Computed values

DFT (r2SCAN) predicts that KAlSn (P-6m2) has an energy of formation of -0.2 eV per atom.
PBE0 predicts that beta-lithium aluminum hydride has a net moment of 0.0 μB per atom.
hybrid DFT (HSE06) gives CsKMg2F6 (Fm-3m) a computed least direct gap of 8.90 eV.
Boltzmann equation in r2SCAN predicts that Ac2GaRhO6 (R-3) (temperature: 300) has a mean lattice thermal conductivity in r2SCAN at 300 K of 2.23 W/(m K).